Calculations on intermetallic PtAuPb2 [Pmma, orthorhombic] with hybrid DFT (HSE06) (remark: doubtful: it includes the strain energy of another functional's geometry) yield a ΔE relative to P-3m1 of 34.92 meV atom⁻¹.
With LAK, we obtain for titanium copper boride (TiCuB) [R3m, rhombohedral] (remark: doubtful: it includes the strain energy of another functional's geometry) a ΔE relative to P-3m1 of 6.74 meV atom⁻¹.